Calculated properties

At the r²SCAN+U level, Ti3SiO6 in P4/nmm shows a unit cell volume (Z = 2) of 285.8 Å³.
At the MACE-MPA-0 (machine-learned potential) level, tetragonal Hf2CrRh in P4/mmm, tetragonal shows a unit cell volume (Z = 1) of 67.92 Å³.